DFT results

* calcium titanium silicate (100) (P21/c) covered by platinum(100) (Fm-3m): r2SCAN+rVV10 (remark: this method failed a lab check: work of separation) ideal work of separation (W_sep) 1.03 J/m2